Computed values

ordered Mg0.25Cd1.75C in #215 by MACE-MPA-0 (machine-learned potential) (remark: doubtful: the cell and its end members may not have kept one structure) => energy of mixing ΔE_mix (reference states: Mg2C and Cd2C, both in space group Fm-3m) -4.083 meV atom⁻¹